First-principles data

formula, functional, remark, result
"a-Te-Se-Ge (10 at.% Se and 5 at.% Ge, balance Te)", r2SCAN+rVV10, a learned potential made the glass, harmonic phonon specific heat at 100 K 0.174 J/g·K; harmonic phonon specific heat at 150 K 0.191 J/g·K; harmonic phonon specific heat at 200 K 0.198 J/g·K; harmonic phonon specific heat at 250 K 0.201 J/g·K; harmonic phonon specific heat at 300 K 0.203 J/g·K; harmonic phonon specific heat at 400 K 0.205 J/g·K
amorphous zirconium hafnium lanthanum oxide (Zr₀.₅Hf₀.₃La₀.₂O₁.₉), r2SCAN+rVV10, a learned potential made the glass, harmonic phonon specific heat at 500 K 0.415 J/g·K; harmonic phonon specific heat at 600 K 0.428 J/g·K
amorphous aluminum silicon hafnium oxide (Al₀.₄₉Si₀.₂₈Hf₀.₂₃O₁.₇₅₅), r2SCAN+rVV10, a learned potential made the glass, harmonic phonon specific heat at 100 K 0.172 J/g·K; harmonic phonon specific heat at 150 K 0.277 J/g·K; harmonic phonon specific heat at 200 K 0.367 J/g·K; harmonic phonon specific heat at 250 K 0.440 J/g·K; harmonic phonon specific heat at 300 K 0.498 J/g·K; harmonic phonon specific heat at 400 K 0.580 J/g·K
"a-Te-Ga-As (18 at.% Ga and 6 at.% As, balance Te)", r2SCAN+rVV10, a learned potential made the glass, harmonic phonon specific heat at 500 K 0.216 J/g·K; harmonic phonon specific heat at 600 K 0.217 J/g·K
a-Ti-Sc-Zr-O (cation ratio Ti:Sc:Zr = 85:10:5), r2SCAN+rVV10, a learned potential made the glass, harmonic phonon specific heat at 100 K 0.233 J/g·K; harmonic phonon specific heat at 150 K 0.384 J/g·K; harmonic phonon specific heat at 200 K 0.505 J/g·K; harmonic phonon specific heat at 250 K 0.597 J/g·K; harmonic phonon specific heat at 300 K 0.664 J/g·K; harmonic phonon specific heat at 400 K 0.750 J/g·K
a-Ti-Bi-O (cation ratio Ti:Bi = 85:15), r2SCAN+rVV10, a learned potential made the glass, harmonic phonon specific heat at 500 K 0.632 J/g·K; harmonic phonon specific heat at 600 K 0.655 J/g·K
"a-Si₀.₆₅₇N₀.₃₄₃:H (33 at.% H, 2.417 g/cc)", r2SCAN+rVV10, a learned potential made the glass, harmonic phonon specific heat at 100 K 0.252 J/g·K; harmonic phonon specific heat at 150 K 0.423 J/g·K; harmonic phonon specific heat at 200 K 0.579 J/g·K; harmonic phonon specific heat at 250 K 0.715 J/g·K; harmonic phonon specific heat at 300 K 0.829 J/g·K; harmonic phonon specific heat at 400 K 1.00 J/g·K
amorphous Zr62N38, r²SCAN, a learned potential made the glass; some cells are partly ordered, harmonic phonon specific heat at 100 K 0.173 J/g·K; harmonic phonon specific heat at 150 K 0.244 J/g·K; harmonic phonon specific heat at 200 K 0.290 J/g·K; harmonic phonon specific heat at 250 K 0.320 J/g·K; harmonic phonon specific heat at 300 K 0.341 J/g·K; harmonic phonon specific heat at 400 K 0.365 J/g·K
"a-Te-Si (19 at.% Si, balance Te)", r2SCAN+rVV10, a learned potential made the glass, harmonic phonon specific heat at 100 K 0.170 J/g·K; harmonic phonon specific heat at 150 K 0.193 J/g·K; harmonic phonon specific heat at 200 K 0.206 J/g·K; harmonic phonon specific heat at 250 K 0.213 J/g·K; harmonic phonon specific heat at 300 K 0.218 J/g·K; harmonic phonon specific heat at 400 K 0.222 J/g·K
"a-Te-As-Sb (7 at.% As and 7 at.% Sb, balance Te)", r2SCAN+rVV10, a learned potential made the glass, harmonic phonon specific heat at 100 K 0.172 J/g·K; harmonic phonon specific heat at 150 K 0.187 J/g·K; harmonic phonon specific heat at 200 K 0.193 J/g·K; harmonic phonon specific heat at 250 K 0.196 J/g·K; harmonic phonon specific heat at 300 K 0.198 J/g·K; harmonic phonon specific heat at 400 K 0.200 J/g·K
amorphous strontium tantalum zirconium oxide (Sr₀.₃₉Ta₀.₃₁Zr₀.₃O₁.₇₆₅), r2SCAN+rVV10, a learned potential made the glass, harmonic phonon specific heat at 500 K 0.426 J/g·K; harmonic phonon specific heat at 600 K 0.439 J/g·K
"amorphous W-B-Nb alloy (31 at.% B and 12 at.% Nb, balance W)", r²SCAN, a learned potential made the glass, harmonic phonon specific heat at 100 K 0.102 J/g·K; harmonic phonon specific heat at 150 K 0.132 J/g·K; harmonic phonon specific heat at 200 K 0.152 J/g·K; harmonic phonon specific heat at 250 K 0.165 J/g·K; harmonic phonon specific heat at 300 K 0.175 J/g·K; harmonic phonon specific heat at 400 K 0.187 J/g·K
"a-Si₀.₅₃₅C₀.₂₉₆N₀.₁₆₉:H (29 at.% H, 2.510 g/cc)", r2SCAN+rVV10, a learned potential made the glass, harmonic phonon specific heat at 100 K 0.187 J/g·K; harmonic phonon specific heat at 150 K 0.358 J/g·K; harmonic phonon specific heat at 200 K 0.526 J/g·K; harmonic phonon specific heat at 250 K 0.680 J/g·K; harmonic phonon specific heat at 300 K 0.814 J/g·K; harmonic phonon specific heat at 400 K 1.02 J/g·K
"a-LaHfON (21.4 at.% La, 16.8 at.% Hf, 53.7 at.% O and 8 at.% N)", r2SCAN+rVV10, a learned potential made the glass, harmonic phonon specific heat at 500 K 0.330 J/g·K; harmonic phonon specific heat at 600 K 0.339 J/g·K
"a-Si₀.₂₁₃C₀.₇₈₇:H (11 at.% H, 2.460 g/cc)", r2SCAN+rVV10, a learned potential made the glass, harmonic phonon specific heat at 500 K 1.17 J/g·K; harmonic phonon specific heat at 600 K 1.30 J/g·K
a-Zn-Si-O (cation ratio Zn:Si = 79:21), r2SCAN+rVV10, a learned potential made the glass, harmonic phonon specific heat at 100 K 0.249 J/g·K; harmonic phonon specific heat at 150 K 0.351 J/g·K; harmonic phonon specific heat at 200 K 0.429 J/g·K; harmonic phonon specific heat at 250 K 0.489 J/g·K; harmonic phonon specific heat at 300 K 0.534 J/g·K; harmonic phonon specific heat at 400 K 0.594 J/g·K